Simulation summary

Formula & Symmetry & Functional & Remark & Result \\
\hline
AuIn$_4$P$_2$ & #12 & PBEsol & - & unit cell volume 326.9 Å³; number of atoms in the cell 14 \\
Tl$_2$HfBr$_6$ & #148 & r²SCAN+rVV10 & - & unit cell volume (hexagonal axes) 850.0 Å³; number of formula units Z 3 \\
Ta$_4$AsP$_3$ & #8 & PET-OMat-S (machine-learned potential) & - & unit cell volume 261.1 Å³; number of formula units Z 2 \\
Ni$_2$Al & #164 & PBEsol & - & unit cell volume 67.13 Å³; number of formula units Z 2; volume per atom 11.19 Å³ \\
PbZn$_3$Se$_2$Te$_2$ & #38 & LAK & - & unit cell volume (Z = 2) 479.7 Å³ \\
CuBSSe & I212121 & r²SCAN & - & unit cell volume 246.5 Å³; number of atoms in the cell 16 \\
Hf3NbN4 & P-6m2 & HSE06 & - & unit cell volume (Z = 1) 90.22 Å³ \\
Ca$_2$O & #166 & vdW-DF-cx & - & unit cell volume (hexagonal axes, Z = 3) 188.1 Å³ \\
AuB$_3$Sb$_3$ & #6 & PBE & - & unit cell volume (7 atoms) 157.5 Å³; volume per atom 22.50 Å³ \\
RbVN$_2$ & #227 & PBEsol+SOC & - & unit cell volume (Z = 8) 556.5 Å³ \\
ordered Zr$_{0.5}$Ti$_{0.5}$As & #164 & r²SCAN & - & unit cell volume 151.1 Å³; number of atoms in the cell 8 \\
PbS$_2$ & #227 & r²SCAN & - & unit cell volume 1269 Å³; number of formula units Z 16; volume per atom 26.43 Å³ \\
Ni2AlZr2N5 & Pm & r²SCAN & - & unit cell volume 1082 Å³; number of formula units Z 8 \\
CuAlSe2 & P42/m & PBEsol & - & unit cell volume 197.9 Å³; number of formula units Z 2; volume per atom 24.74 Å³ \\
InAl$_3$P$_2$Sb$_2$ & #5 & PBEsol & - & unit cell volume 408.4 Å³; number of formula units Z 2 \\
AuSeO3 & P-1 & BEEF-vdW & doubtful: it relaxed to a cell whose proportions differ from the given one's by over 8% & unit cell volume 193.1 Å³; number of formula units Z 2 \\